Calculated properties

Crystal & Space group & Method & Volume of the unit cell (Z = 2) [Å³] & Volume per atom [Å³] \\
\hline
monoclinic Bi2 S1 Se1 Te1 & P21/m, #11 & DFT (LDA) & 288.8 & 28.88 \\